{"formula": "K2LiAsBr6", "sg": "R-3", "xc": "r²SCAN+rVV10", "Br 4p-band center vs. VBM (occupied states) [eV]": -1.59}
{"formula": "1T-ZrS₂", "case": "native zirconium interstitial", "xc": "r²SCAN+rVV10 with HSE06 band edges", "(+4/+3) CTL above the VBM [eV]": 1.16, "(+4/+3) CTL below the CBM [eV]": 0.52}